| Crystal | Space group | System | Method | Result | expt. |
|---|---|---|---|---|---|
| Al2 Ni1 Ru1 | Fm-3m, no. 225 | - | DFT-PBEsol | lowest zone-centre optic mode frequency (negative when imaginary) 209.0 1/cm; average linear CTE at 300 K 9.071 ×10⁻⁶ K⁻¹; mean Gruneisen parameter ⟨γ⟩ (300 K) 1.798; C_P(T = 300 K) 90.28 J/(mol K); S_298.15 96.92 J/(mol K) | - |
| Bi1 Ca2 N1 Sr1 | P4/mmm, no. 123 | - | PET-OMAD-S (machine-learned potential) | average linear CTE at 300 K 15.73 ×10⁻⁶ K⁻¹; mean Gruneisen parameter ⟨γ⟩ (300 K) 1.565; C_P(T = 300 K) 118.40 J/(mol K); S_298.15 176.40 J/(mol K) | - |
| B2 LiHg | - | - | DFT-PBEsol | average linear CTE at 300 K 35.37 ×10⁻⁶ K⁻¹; mean Gruneisen parameter ⟨γ⟩ (300 K) 1.920; C_P(T = 300 K) 49.02 J/(mol K); S_298.15 78.80 J/(mol K) | - |
| KF | Fm-3m | - | DFT-PBEsol | average linear CTE at 300 K 32.62 ×10⁻⁶ K⁻¹; mean Gruneisen parameter ⟨γ⟩ (300 K) 1.586; C_P(T = 300 K) 49.40 J/(mol K); S_298.15 66.38 J/(mol K) | linear thermal expansion coefficient = 31.4 10⁻⁶/K (300 K), Grüneisen parameter = 1.45 (298 K, thermal expansion), heat capacity = 49 J/(mol K) (298 K), standard entropy = 66.55 J/(mol K) (298 K) |
| TiBe2C2 | P-3m1 | element: Be | r²SCAN+rVV10, harmonic | ratio of the frequencies just above and just below the lowest phonon gap in r2SCAN (1 for a gapless spectrum) 1; r2SCAN-calculated energy of zero-point motion 101.8 meV/atom; S_vib(298 K, r2SCAN) 44.5 J/(mol K); C_v (r2SCAN, harmonic, T = 298 K) 72.0 J/(mol K); centroid of the Be-projected phonon DOS calculated with r2SCAN 598 1/cm; r2SCAN rms vibrational amplitude of Be per Cartesian direction at 298 K 0.065 Å | - |
| ZnGa3As4 | P-43m | - | PBEsol, quasi-harmonic to first order, at constant pressure, with the electrons' part, if any | C_p at 300 K (PBEsol) 190.4 J/(mol K) | - |
| Cu1 Na1 Se1 | P4/nmm, no. 129 | element: Cu | PBEsol, harmonic | ratio of upper to lower edge frequency of the lowest phonon band gap (PBEsol, 1 if no gap) 1; ZPE (PBEsol) 23.7 meV/atom; S_vib (298 K, PBEsol) 120.6 J/(mol K); Cu-projected mean phonon frequency from PBEsol 91 1/cm; PBEsol average force constant of copper 38 N/m; PBEsol rms displacement of Cu along one axis at 0 K 0.0606 Å | - |
| Au1 K1 Te2 | P4/mbm, no. 127 | element: K | PBEsol, harmonic | ratio of upper to lower edge frequency of the lowest phonon band gap (PBEsol, 1 if no gap) 1.19; ZPE (PBEsol) 17.8 meV/atom; S_vib (298 K, PBEsol) 194.8 J/(mol K); K-projected mean phonon frequency from PBEsol 91 1/cm; PBEsol average force constant of potassium 20 N/m; PBEsol rms displacement of K along one axis at 0 K 0.0718 Å | - |